## RbScO₂ (rubidium scandium oxide) (R3̄m, no. 166)
r2SCAN meta-GGA results
unit-cell volume (hexagonal axes): 175.8 Å³
number of atoms in the cell: 12

## TaTiW₈ intermetallic (P1̄, no. 2)
PET-OMAD-S (machine-learned potential) results
unit-cell volume: 158.3 Å³
number of atoms in the cell: 10
volume per atom: 15.83 Å³

## YScAlN₃ (yttrium scandium aluminum nitride) (C2/m, no. 12)
GGA-PBEsol results
unit-cell volume: 274.0 Å³
number of atoms in the cell: 24

## SrSiN₂ (P2₁/c, no. 14)
r2SCAN meta-GGA results
unit-cell volume: 220.3 Å³
number of formula units Z: 4

## Pb₅HgS₆ (lead mercury sulfide) (P3̄m1, no. 164)
HSE06 hybrid DFT results
unit-cell volume (12 atoms): 306.2 Å³
volume per atom: 25.52 Å³

## TiNiAl₄ intermetallic (I2₁2₁2₁, no. 24)
r2SCAN meta-GGA results
unit-cell volume: 704.5 Å³
number of formula units Z: 8
volume per atom: 14.68 Å³

## InSc₂GaN₄ (indium scandium gallium nitride) (I4̄m2, no. 119)
GGA-PBE results
unit-cell volume: 185.5 Å³
number of formula units Z: 2

## Hg₄MnSe₂Te₃ (Imm2, no. 44)
HISS results
remark: not the ground state
unit-cell volume (20 atoms): 637.0 Å³
volume per atom: 31.85 Å³

## Ta₄WRu₃ intermetallic (I4/mmm, no. 139)
GGA-PBEsol results
unit-cell volume (Z = 2): 251.4 Å³

## ordered Sc₀.₅In₀.₅N (P3m1, no. 156)
GGA-PBEsol results
unit-cell volume (4 atoms): 59.13 Å³
volume per atom: 14.78 Å³

## CoFeVO5 (C2/c)
r2SCAN+U results
unit-cell volume (32 atoms): 387.5 Å³

## Ti₅Au₄ intermetallic (C2/m, no. 12)
r2SCAN meta-GGA results
unit-cell volume: 612.0 Å³
number of atoms in the cell: 36

## WTeSe (P6̄m2, no. 187)
r2SCAN+rVV10 results
unit-cell volume (6 atoms): 138.2 Å³
volume per atom: 23.03 Å³

## Ga₃Sb₂As (Cmc2₁, no. 36)
r2SCAN+rVV10 results
unit-cell volume: 632.6 Å³
number of atoms in the cell: 24
volume per atom: 26.36 Å³

## ScPt₂Ga intermetallic (P4/mmm, no. 123)
PET-OMAD-S (machine-learned potential) results
unit-cell volume: 63.94 Å³
number of formula units Z: 1
volume per atom: 15.98 Å³

## C₄H₆CuN₃ (I4̄2d, no. 122)
r2SCAN+rVV10 results
unit-cell volume: 976.6 Å³
number of formula units Z: 8

## LuNi₄As₂ (lutetium nickel arsenide) (P4₂/mnm, no. 136)
r2SCAN meta-GGA results
unit-cell volume: 189.4 Å³
number of atoms in the cell: 14

## LiTl3Pu2S6 (C2/m)
r2SCAN+rVV10 results
unit-cell volume (Z = 2): 604.3 Å³

## Li2Pt (P63/mmc)
GGA-PBEsol results
unit-cell volume: 78.86 Å³
number of formula units Z: 2

## Ti₄PdPt₃Ge₄ (titanium palladium platinum germanide) (P4̄3m, no. 215)
PET-MAD-S 1.6 (machine-learned potential) results
unit-cell volume (Z = 1): 209.7 Å³

## SnV₆O₁₂ (tin vanadium oxide) (R3̄, no. 148)
r2SCAN meta-GGA results
unit-cell volume (hexagonal axes, 57 atoms): 570.0 Å³

## ordered Ta₀.₅Nb₀.₅OI₃ (Cm, no. 8)
HSE06+D3(BJ) results
unit-cell volume (20 atoms): 587.2 Å³
volume per atom: 29.36 Å³

## TaCoGe (tantalum cobalt germanide) (Pnma, no. 62)
GGA-PBEsol results
unit-cell volume: 163.2 Å³
number of atoms in the cell: 12

## weberite strontium pyroantimonate
r2SCAN meta-GGA results
unit-cell volume (44 atoms): 600.2 Å³